Q: What does r2SCAN+rVV10 give for rhombohedral Pt$_3$AuBi$_8$ (#148)?
A: The energy above the convex hull is 7 meV/atom, the crystal binding energy relative to isolated atoms is 3.75 eV/atom, the N(E$_F$) is 0.34 per eV per atom, the bare Sommerfeld coefficient is 9.6 mJ/(mol K²), the ρ$_{calc}$ is 13.03 g/cc and the formation energy with SOC is -0.137 eV/atom.

Q: What does r2SCAN meta-GGA give for triclinic Ni$_6$Pt$_5$ (#1)?
A: The energy above the convex hull is 31 meV/atom, the crystal binding energy relative to isolated atoms is 5.21 eV/atom, the N(E$_F$) is 0.73 per eV per atom, the bare Sommerfeld coefficient is 18.9 mJ/(mol K²), the ρ$_{calc}$ is 15.39 g/cc and the formation energy with SOC is -0.086 eV/atom.

Q: What does r2SCAN meta-GGA give for orthorhombic Nb$_2$IrGa (#47)?
A: The energy above the convex hull is 62 meV/atom, the crystal binding energy relative to isolated atoms is 6.20 eV/atom, the N(E$_F$) is 0.54 per eV per atom, the bare Sommerfeld coefficient is 5.08 mJ/(mol K²), the ρ$_{calc}$ is 11.65 g/cc and the formation energy with SOC is -0.497 eV/atom.

Task: estimate the r2SCAN meta-GGA result for rhombohedral Pu$_2$ClF$_4$ (#166).
Answer: energy above the convex hull 0.0 meV/atom, crystal binding energy relative to isolated atoms 5.33 eV/atom, N(E$_F$) 1.09 per eV per atom, bare Sommerfeld coefficient 18.06 mJ/(mol K²), ρ$_{calc}$ 8.64 g/cc and formation energy with SOC -3.642 eV/atom

Q: What does r2SCAN meta-GGA give for orthorhombic Ti$_3$Si (#63)?
A: The energy above the convex hull is 47 meV/atom, the crystal binding energy relative to isolated atoms is 5.17 eV/atom, the N(E$_F$) is 0.43 per eV per atom, the bare Sommerfeld coefficient is 4.08 mJ/(mol K²) and the ρ$_{calc}$ is 4.58 g/cc.

Task: estimate the r2SCAN meta-GGA result for tetragonal La$_9$In$_2$Al (#123).
Answer: energy above the convex hull 17 meV/atom, crystal binding energy relative to isolated atoms 3.98 eV/atom, N(E$_F$) 1.30 per eV per atom, bare Sommerfeld coefficient 36.7 mJ/(mol K²) and ρ$_{calc}$ 6.48 g/cc

Task: estimate the r2SCAN meta-GGA result for tetragonal SrPdCuSb$_2$ (#119).
Answer: energy above the convex hull 37 meV/atom, crystal binding energy relative to isolated atoms 3.62 eV/atom, N(E$_F$) 0.25 per eV per atom, bare Sommerfeld coefficient 3.00 mJ/(mol K²), ρ$_{calc}$ 7.15 g/cc and formation energy with SOC -0.638 eV/atom

Task: estimate the r2SCAN+rVV10 result for monoclinic NiThI (#12).
Answer: energy above the convex hull 7 meV/atom, crystal binding energy relative to isolated atoms 5.11 eV/atom, N(E$_F$) 0.42 per eV per atom, bare Sommerfeld coefficient 3.00 mJ/(mol K²), ρ$_{calc}$ 8.09 g/cc and formation energy with SOC -0.876 eV/atom

Task: estimate the r2SCAN meta-GGA result for MgNi2Al (Fm-3m).
Answer: energy above the convex hull 33 meV/atom, crystal binding energy relative to isolated atoms 4.05 eV/atom, N(E$_F$) 0.54 per eV per atom, bare Sommerfeld coefficient 5.04 mJ/(mol K²) and ρ$_{calc}$ 5.58 g/cc

Task: estimate the r2SCAN meta-GGA result for tetragonal Dy$_2$Pd$_2$In (#127).
Answer: energy above the convex hull 0.0 meV/atom, N(E$_F$) 0.50 per eV per atom, bare Sommerfeld coefficient 5.90 mJ/(mol K²) and ρ$_{calc}$ 9.99 g/cc

Task: estimate the r2SCAN meta-GGA result for tetragonal Mn$_2$Co$_4$Ga$_2$C (#139).
Answer: energy above the convex hull 37 meV/atom, crystal binding energy relative to isolated atoms 4.46 eV/atom, N(E$_F$) 0.20 per eV per atom, bare Sommerfeld coefficient 4.23 mJ/(mol K²) and ρ$_{calc}$ 8.16 g/cc

Q: What does r2SCAN+U give for triclinic MgMn$_2$GaO$_6$ (#1)?
A: The energy above the convex hull is 44 meV/atom, the N(E$_F$) is 0.018 per eV per atom, the bare Sommerfeld coefficient is 0.4 mJ/(mol K²) and the ρ$_{calc}$ is 5.09 g/cc.

Task: estimate the r2SCAN meta-GGA result for hexagonal Hf$_3$Ti$_3$CoTe$_2$ (#189).
Answer: energy above the convex hull 55 meV/atom, crystal binding energy relative to isolated atoms 5.14 eV/atom, N(E$_F$) 0.63 per eV per atom, bare Sommerfeld coefficient 13.32 mJ/(mol K²), ρ$_{calc}$ 9.65 g/cc and formation energy with SOC -0.430 eV/atom

Q: What does r2SCAN meta-GGA give for tetragonal Zr$_5$VFe$_4$ (#123)?
A: The energy above the convex hull is 96 meV/atom, the crystal binding energy relative to isolated atoms is 5.20 eV/atom, the N(E$_F$) is 0.47 per eV per atom, the bare Sommerfeld coefficient is 11.0 mJ/(mol K²) and the ρ$_{calc}$ is 7.19 g/cc.

Task: estimate the r2SCAN meta-GGA result for tetragonal Sc$_5$Co$_4$Rh (#123).
Answer: energy above the convex hull 1 meV/atom, crystal binding energy relative to isolated atoms 4.90 eV/atom, N(E$_F$) 0.28 per eV per atom, bare Sommerfeld coefficient 6.6 mJ/(mol K²) and ρ$_{calc}$ 5.96 g/cc

Q: What does r2SCAN meta-GGA give for monoclinic Au$_7$Sn$_2$Ge$_2$ (#12)?
A: The energy above the convex hull is 108 meV/atom, the crystal binding energy relative to isolated atoms is 3.42 eV/atom, the N(E$_F$) is 0.37 per eV per atom, the bare Sommerfeld coefficient is 9.7 mJ/(mol K²), the ρ$_{calc}$ is 12.92 g/cc and the formation energy with SOC is 0.060 eV/atom.

Task: estimate the r2SCAN meta-GGA result for orthorhombic HfRu$_6$Al$_5$ (#71).
Answer: energy above the convex hull 0.0 meV/atom, crystal binding energy relative to isolated atoms 5.92 eV/atom, N(E$_F$) 0.78 per eV per atom, bare Sommerfeld coefficient 22.0 mJ/(mol K²), ρ$_{calc}$ 9.16 g/cc and formation energy with SOC -0.745 eV/atom

Task: estimate the r2SCAN meta-GGA result for orthorhombic Zr$_5$Ru$_6$Sb (#71).
Answer: energy above the convex hull 40 meV/atom, crystal binding energy relative to isolated atoms 6.38 eV/atom, N(E$_F$) 0.43 per eV per atom, bare Sommerfeld coefficient 12.1 mJ/(mol K²), ρ$_{calc}$ 9.57 g/cc and formation energy with SOC -0.642 eV/atom

Q: What does r2SCAN meta-GGA give for orthorhombic Ti$_6$NbZn$_5$ (#65)?
A: The energy above the convex hull is 34 meV/atom, the crystal binding energy relative to isolated atoms is 3.68 eV/atom, the N(E$_F$) is 0.71 per eV per atom, the bare Sommerfeld coefficient is 19.9 mJ/(mol K²) and the ρ$_{calc}$ is 6.23 g/cc.

Q: What does r2SCAN meta-GGA give for hexagonal BaAgZn (#194)?
A: The energy above the convex hull is 19 meV/atom, the crystal binding energy relative to isolated atoms is 2.38 eV/atom, the N(E$_F$) is 0.70 per eV per atom, the bare Sommerfeld coefficient is 4.95 mJ/(mol K²) and the ρ$_{calc}$ is 5.95 g/cc.

Task: estimate the r2SCAN meta-GGA result for tetragonal CaRhPd$_2$B (#123).
Answer: energy above the convex hull 78 meV/atom, crystal binding energy relative to isolated atoms 5.00 eV/atom, N(E$_F$) 0.14 per eV per atom, bare Sommerfeld coefficient 1.60 mJ/(mol K²) and ρ$_{calc}$ 8.08 g/cc

Q: What does r2SCAN meta-GGA give for trigonal LaMgPt$_2$Zn$_2$ (#164)?
A: The energy above the convex hull is 0.0 meV/atom, the crystal binding energy relative to isolated atoms is 4.19 eV/atom, the N(E$_F$) is 0.30 per eV per atom, the bare Sommerfeld coefficient is 4.26 mJ/(mol K²), the ρ$_{calc}$ is 9.84 g/cc and the formation energy with SOC is -0.839 eV/atom.

Task: estimate the r2SCAN meta-GGA result for trigonal Cs$_3$BaTc$_2$O$_8$ (#164).
Answer: energy above the convex hull 51 meV/atom, crystal binding energy relative to isolated atoms 4.80 eV/atom, N(E$_F$) 0.56 per eV per atom, bare Sommerfeld coefficient 18.6 mJ/(mol K²) and ρ$_{calc}$ 4.63 g/cc

Task: estimate the r2SCAN meta-GGA result for orthorhombic Li$_4$Sr$_2$CaAs$_4$ (#71).
Answer: energy above the convex hull 5 meV/atom, crystal binding energy relative to isolated atoms 3.25 eV/atom, N(E$_F$) 0.019 per eV per atom, bare Sommerfeld coefficient 0.4 mJ/(mol K²) and ρ$_{calc}$ 3.96 g/cc